MgMnO3 (space group Pm-3m)
functional: r2SCAN meta-GGA
unit-cell volume: 49.82 Å³
number of formula units Z: 1
volume per atom: 9.964 Å³

CuHg2GaS4 (space group I-42m)
functional: r2SCAN0+SOC
unit-cell volume: 348.5 Å³
number of formula units Z: 2

CaYZnGa (space group F-43m)
functional: r2SCAN meta-GGA
unit-cell volume: 371.8 Å³
number of atoms in the cell: 16
volume per atom: 23.24 Å³

BaSnTe2 (space group R-3m)
functional: r2SCAN meta-GGA
unit-cell volume (hexagonal axes): 460.0 Å³
number of formula units Z: 3

CaMnF6 (space group P312)
functional: PET-OMat-S+D3(BJ) (machine-learned potential)
unit-cell volume: 111.5 Å³
number of formula units Z: 1

InS (space group C2/m)
functional: r2SCAN+rVV10
unit-cell volume (8 atoms): 188.0 Å³

Li2MgSiO4 (space group I-4)
functional: HSE06 hybrid DFT
unit-cell volume (Z = 2): 164.5 Å³
volume per atom: 10.28 Å³

Ba2SrTeO6 (space group R-3)
functional: r2SCAN meta-GGA
unit-cell volume (hexagonal axes, 30 atoms): 477.3 Å³

Tl2TaSBr5 (space group I4mm)
functional: PET-OMAD-S (machine-learned potential)
unit-cell volume: 525.8 Å³
number of atoms in the cell: 18

In3AsSb2 (space group F222)
functional: HSE06 hybrid DFT
unit-cell volume (Z = 4): 616.6 Å³

BaMn3O6 (space group Pnma)
functional: r2SCAN meta-GGA
unit-cell volume: 1023 Å³
number of formula units Z: 8

Mo3PtGaN (space group P213)
functional: r2SCAN meta-GGA
unit-cell volume: 319.2 Å³
number of atoms in the cell: 24

ordered AlSe0.5S0.5 (space group Pmn21)
functional: PET-MAD-S 1.6 (machine-learned potential)
unit-cell volume (8 atoms): 197.4 Å³
volume per atom: 24.67 Å³

AuIn (space group P63/mmc)
functional: SevenNet-0 (machine-learned potential)
unit-cell volume (Z = 2): 93.97 Å³

zircon-type ErVO4
functional: vdW-DF2
unit-cell volume: 333.4 Å³
number of formula units Z: 4

SbTaC2 (space group P63mc)
functional: PET-OMat-S (machine-learned potential)
unit-cell volume (Z = 2): 166.3 Å³